Calculated properties

2D heterostructure ZrSSe/PtSe₂ / r2SCAN+rVV10 / binding energy between the layers 14.6 meV Å⁻² / interface spacing 3.39 Å / interface dipole energy 0.0773 eV
TiNBr on Bi2Te2S / r2SCAN+rVV10 (remark: unreliable, as it has next to no gap) / binding energy between the layers 11.7 meV Å⁻² / interface spacing 3.62 Å